First-principles data

Rb2U2HfTe6 (No. 12)
functional: r²SCAN+rVV10
site moments (U): 2.70 μB
site moments (Hf): 0.13 μB

Y2NiPt3Si4 (No. 115), neutral nickel vacancy, under nickel-rich conditions
functional: r2SCAN
unrelaxed formation energy: 1.31 eV
change of net moment: 0.0 μB

Ti2Al3 (I4/mmm)
functional: PBEsol
bulk modulus: 111 GPa

CaGeO3 perovskite (Pnma), Ca on Ge's site
functional: r²SCAN with HSE06 band edges
remark: further charges may be stable
zero phonon line (electron capture at charge -1): 2.37 eV
relaxation energy (electron capture at charge -1): 1.47 eV
mean phonon energy (electron capture at charge -1): 64 meV
lower bound on the Huang Rhys factor (electron capture at charge -1): 23.1
classical barrier to nonradiative capture (electron capture at charge -1): 0.14 eV
emission peak if radiative (electron capture at charge -1): 0.90 eV

BaNb2N4 (Cc)
functional: r2SCAN
elastic constant (C11): 80.0 GPa
elastic constant (C12): 35.6 GPa
elastic constant (C13): 54.0 GPa
elastic constant (C22): 41.1 GPa
elastic constant (C23): 17.9 GPa
elastic constant (C33): 57.1 GPa

Ta2NbSb (P42/mmc)
functional: r2SCAN
interband ε2 (3 eV): 21
interband ε2 (5 eV): 12

CuHgSeBr (No. 51)
functional: r²SCAN+rVV10
energy above hull: 23 meV/atom
cohesive energy: 2.60 eV/atom
density: 6.92 g/cm³
formation energy with spin-orbit coupling: -0.333 eV/atom
experiment: CuHgSeBr (orthorhombic): density 6.9 g/cm³ (X-ray density from lattice parameters, X-ray diffraction)

TiPdCu (No. 62)
functional: r2SCAN
colour CIELAB (L*): 76
colour CIELAB (a*): 0.00
colour CIELAB (b*): 1
colour CIELAB (C*): 1

ordered LaTe0.8S0.2 (No. 139)
functional: r²SCAN+rVV10
absorption of a small sphere in water (400 to 700 nm): 20 μm²/μm³
absorption of a small sphere in water (700 to 1350 nm): 22 μm²/μm³

BiSc6Se5 (C2/m)
functional: r2SCAN
wavelength (dip in reflectance): 610 nm
reflectance (dip in reflectance): 22 %

MgCdHgSe3 (No. 44)
functional: r2SCAN
lowest optical phonon at the zone centre (negative if imaginary): 26.74 cm⁻¹
mean lattice thermal conductivity at 300 K: 1.404 W/(m K)
mean lattice thermal conductivity at 300 K with a single isotope of each element: 1.423 W/(m K)

C28H22N2Nd2O18 (No. 2)
functional: r²SCAN+rVV10
remark: 4f levels left out
energy above hull: 172 meV/atom
density: 2.27 g/cm³

ordered V2Si0.25Ge0.75 (No. 89), fixed Mo8SiGe3 cell
functional: r2SCAN
remark: without LO-TO splitting
highest zone-center phonon: 389 cm-1

CaCuSiO4·H2O (No. 14)
functional: r²SCAN+U
mean Bader charge (Ca): 1.64 e
mean Bader charge (Cu): 1.22 e
mean Bader charge (H): 0.63 e
mean Bader charge (Si): 3.30 e
mean Bader charge (O): -1.48 e

GaAl2N3 (No. 164), uniaxially strained by +2% along [11-20]
functional: LDA
volume: 8.6 Å³/atom

trirutile-type NiSb2O6, neutral nickel vacancy, under nickel-rich conditions
functional: r²SCAN+U
change of net moment: 0.0 μB